Simulation summary

PrAl3Br12 (P3121); r²SCAN+rVV10; mean atoms-in-molecules (AIM) charge on Pr: 2.05 e; mean atoms-in-molecules (AIM) charge on Al: 2.36 e; mean atoms-in-molecules (AIM) charge on Br: -0.76 e
K3Er2ScSe6 (#12); r²SCAN+rVV10; electron DOS effective mass: 1.5 m_e; effective density of states for electrons at room temperature: 4.8e+19 cm^-3; energy offset of the second conduction band from the first: 0.26 eV; effective mass (holes): 0.66 m_e; mh* (DOS): 1.3 m_e; effective density of states for holes at room temperature: 3.7e+19 cm^-3